When orthorhombic B2 Ni1 Ta1 in Pnma, #62 is calculated with r2SCAN meta-GGA, the plasma frequency is 3.10 eV, the root-mean-square Fermi velocity is 4.19 ×10⁵ m/s, the ρ·λ is 22.4 ×10⁻¹⁶ Ω m², the plasma frequency along the direction where it is lowest is 1.97 eV, the maximum plasma frequency is 3.90 eV and the product of resistivity and electron mean free path along the most favourable axis is 14.9 ×10⁻¹⁶ Ω m².